Computed values

optB86b-vdW predicts that anhydrous lithium hydroxide (space group No. 129) has a unit cell volume of 53.40 Å³, a number of formula units Z of 2 and a volume per atom of 8.900 Å³.